Computed values

crystalline NbTc on amorphous ZrO2 with 2 O/nm² between them / r²SCAN with HSE06 band edges (remark: a learned potential made the glass; doubtful) / hole barrier: 3.861 eV
6H-SiC(0001) covered by Zr2Co / DFT (r2SCAN) / interface energy: 0.34 J/m²
CaCu3Ga2Ru2O12 (C2/m) / r²SCAN with spin–orbit coupling / orbital moments (spins along [1 0 −0.04], Ru): -0.004 μB / orbital moments (spins along [0.51 0 1], Ru): -0.008 μB
PdAuSnBi (P3m1), (11-20) surface plane, thickness t = 4.3 Å / PBEsol+DMFT / largest lasting moment of a d shell in the paramagnet: 0.012 μB / largest instantaneous moment of a d shell: 0.700 μB / mass enhancement of the quasiparticles: 1.009
ZrPd3Si2 (P6/mmm) / hybrid DFT (HSE06) / lowest optical phonon at the zone centre (negative if imaginary): -78.61 cm⁻¹
(Ta2O5)0.201(GeO2)0.39(SiO2)0.312(Nb2O5)0.097 glass / r²SCAN+rVV10 (remark: a learned potential made the glass; the cells have voids) / harmonic heat capacity (100 K): 0.174 J/(g K) / harmonic heat capacity (150 K): 0.256 J/(g K) / harmonic heat capacity (200 K): 0.322 J/(g K) / harmonic heat capacity (250 K): 0.374 J/(g K) / harmonic heat capacity (300 K): 0.415 J/(g K) / harmonic heat capacity (400 K): 0.472 J/(g K)
bcc Ta(110)/cubic GaN(110) stack / r²SCAN+rVV10 / shortest distance across: 2.29 Å / interface dipole: 1.07 eV
Ba2HFCl2 (P-4m2), in the Sr2HFCl2 lattice / hybrid DFT (HSE06) / calculated smallest direct gap: 4.755 eV